Computed values

We ran DFT-r2SCAN on tetragonal GaBeTa<sub>4</sub> in P4/mcc, no. 124 and found that its calculated band gap is 0.0 eV.
When orthorhombic NiPt<sub>2</sub> in Immm, no. 71 (spin polarization neglected) is calculated with r2SCAN-L, the density of states within about 0.4 eV of the Fermi level is 1.774 states/eV per atom.
When hexagonal Fe<sub>3</sub>Ti<sub>2</sub>Ge in P6<sub>3</sub>/mmc, no. 194 is calculated with DFT-r2SCAN, the mean Bader charge (Ti) is 1.28 e, the mean Bader charge (Fe) is -0.53 e and the mean Bader charge (Ge) is -0.98 e.
We ran r2SCAN, without spin-orbit coupling, over all directions on Sr2TeF2 in I4/mmm and found that its mean electron effective mass is 1.15 m_e.
When hexagonal InLa<sub>3</sub>Li<sub>3</sub>Si<sub>2</sub> in P-62m, no. 189 is calculated with DFT-r2SCAN, the mean Bader basin volume (Li) is 4.1 Å³, the mean Bader basin volume (La) is 26.1 Å³, the mean Bader basin volume (In) is 55.3 Å³ and the mean Bader basin volume (Si) is 39.7 Å³.
When hexagonal iridium trisilicide in P6<sub>3</sub>mc, no. 186 is calculated with OFR2, the lattice constant a is 4.734 Å and the lattice constant c is 6.358 Å. Measurements on IrSi3 (P63mc) find a = 4.35, c = 6.63 Å (hexagonal).
When the (101) surface plane of tetragonal Mn<sub>2</sub>Ba<sub>2</sub>OSe<sub>2</sub>F<sub>2</sub> in I4/mmm, no. 139 (terminated by half a layer of Se over Mn and, on the other side, terminated by half a layer of Se over F) is calculated with DFT-r2SCAN, the mean surface energy is 0.66 J/m², the filled surface states above valence top is 0.12 eV and the mean tensile surface stress averaged over directions is 0.1 N/m.
When CaLa2Pt in Cmcm is calculated with DFT-r2SCAN, the states at the Fermi level per eV per atom of its element (Ca 3d) is 0.50, the states at the Fermi level per eV per atom of its element (La 5d) is 1.09, the states at the Fermi level per eV per atom of its element (La 4f) is 0.096 and the states at the Fermi level per eV per atom of its element (Pt 5d) is 0.18.
When rhombohedral GaPBr in R-3m, no. 166 is calculated with DFT-HSE06, the calculated least direct gap is 1.52 eV and the calculated band gap with spin-orbit coupling is 1.43 eV.
When cubic NiBiBa<sub>2</sub>O<sub>6</sub> in Fm-3m, no. 225 is calculated with r2SCAN+U, the density is 7.65 g/cm³.
We ran DFT-PBEsol on tetragonal Cu<sub>2</sub>SrP in I-4m2, no. 119 and found that its lowest optical phonon at the zone centre (negative if imaginary) is 116.0 cm⁻¹, its resistivity from phonons at 300 K (in the basal plane) is 59.16 μΩ cm, its resistivity from phonons at 300 K (along c) is 47.17 μΩ cm, its electron-phonon coupling constant λ is 0.598 and its electrons' mean free path at 300 K is 3.955 nm.
When a hafnium diboride (11-20) (P6/mmm)/cobalt(100) (Fm-3m) stack is calculated with r2SCAN+rVV10, the work of separation is 4.20 J/m², the shortest distance across is 2.11 Å and the contact potential is -0.13 eV.
When Zr2SSeTe2 in P3m1 (under an applied pressure of 0.5 GPa) is calculated with SOGGA11, the density of states within about 0.2 eV of the Fermi level is 0.185 states/eV per atom.
When tetragonal CuAgCo<sub>5</sub> in I4mm, no. 107 is calculated with DFT-PBEsol, the density of states within about 0.2 eV of the Fermi level is 1.098 states/eV per atom, the spin polarisation near the Fermi level is -72.70 % and the largest spin moment on one atom is 1.709 μB.
When a C vacancy defect (v<sub>C</sub>) in monoclinic C<sub>10</sub>H<sub>14</sub>Cl<sub>2</sub>N<sub>4</sub>O<sub>7</sub>P<sub>2</sub> in C2/c, no. 15 (8f lattice site located at 0.12, 0.17, 0.4) is calculated with r2SCAN+rVV10 with HSE06 band edges (remark: further charges may be stable), the unpaired electrons (charge +2) is 0.00, the unpaired electrons (charge 0) is 0.00 and the unpaired electrons (charge -1) is 1.
We ran DFT-HSE06 on orthorhombic Zn<sub>3</sub>Mg<sub>2</sub>Se<sub>5</sub> in Imm2, no. 44 and found that its formation energy is -1.1 eV/atom.